Within r²SCAN, Mg3Zn2Ga9 (space group Immm) (remark: metallic, and in good metals electrons carry most of the heat) is found to have a Pugh ratio (K/G) of 8.95, a speed of longitudinal sound waves of 3.60 km/s, a sound velocity v$_T$ (shear mode) of 1.12 km/s, an average acoustic velocity of 1.28 km/s, a Debye temperature T$_D$ of 146 K and a minimal lattice thermal conductivity (k$_{min}$) of 0.48 W/(m·K).

Within r²SCAN, strontium gallium osmium oxide (SrGaOsO$_6$) (space group P312) is found to have a formation energy relative to the convex hull of 36 meV atom⁻¹, a cohesive energy of 5.16 eV per atom, a calculated density of 6.04 g/cc and a heat of formation with spin-orbit effects included of -1.848 eV per atom.